Calculated properties

r²SCAN predicts that cubic RuSeS(210) in P2₁3 (remark: may be polar) has a surface energy of 1.5 J/m².

r²SCAN predicts that triclinic FeWO₄ in P1̄ (with the lattice vectors of CuWO₄) has a mean distance to the nearest neighbour of 1.865 Å and a mean distance from the Fe site to its 4 nearest neighbours of 2.019 Å.

rSCAN gives orthorhombic TaMoAs₂ in Imm2 ((100) biaxial strain, ε = -2%) a computed band gap of 0.0 eV.

r2SCAN + spin-orbit coupling predicts that hole carriers in tetragonal AgHg₂InS₄ in I4̄2m (remark: The undoped crystal's own electrons and holes change the coefficient by 10 μV/K or more up to 10¹⁹ per cm³ at 600 K and up to 10²⁰ at 900 K, and the second set's often at heavier doping and lower temperature too. Those values, of which some even have their sign reversed, hang on the gap, and on giving electrons and holes the same relaxation time. r2SCAN usually makes a gap too narrow. HSE06 gives these bands a gap of 0.90 eV) has a Seebeck coefficient at 600 K (doping 1e+18 per cm³) of -109 μV/K, a Seebeck coefficient at 600 K (doping 1e+19 per cm³) of 359 μV/K, a Seebeck coefficient at 600 K (doping 1e+20 per cm³) of 267 μV/K and a Seebeck coefficient at 600 K (doping 1e+21 per cm³) of 118 μV/K.

r²SCAN gives SrZn3Al2 in P6/mmm a field gradient Vzz (Sr) of 2.60 ×10²¹ V/m², a field gradient's asymmetry (Sr) of 0.00, a quadrupole coupling size (Sr) of 19.2 MHz, a highest NQR line (Sr) of 3.20 MHz, a field gradient Vzz (Zn) of -1.35 ×10²¹ V/m² and a field gradient's asymmetry (Zn) of 0.62.

GGA-PBEsol predicts that Ti5TaAl2C4 in P3m1 has a volume of 13 Å³ per atom.

GGA-PBEsol predicts that tetragonal PbBiAlTiO₆ in P4₂/m has a magnetic moment of 0.0 μB per atom.

r2SCAN+rVV10 predicts that C24H20AlCl4P in I-4 has a distance to the next valence band of 0.00 eV.

HSE gives orthorhombic RbPrHgTe₃ in Cmcm (remark: 4f levels left out) a computed band gap of 1.6 eV.

HSE predicts that monoclinic Ti₃V₅O₁₆ in Cm has an electronic permittivity of 5.78, a refractive index of 2.40, a birefringence of 0.192, a reflectance below the gap of 0.170 and an electronic polarisability of 38.5 Å³ per formula unit.

r²SCAN predicts that tetragonal MgTi₄N₅ in I4/m has a volume of 9 Å³ per atom.

HSE gives orthorhombic Ba₅I₂O₁₂ in Pnma a computed band gap of 4.6 eV.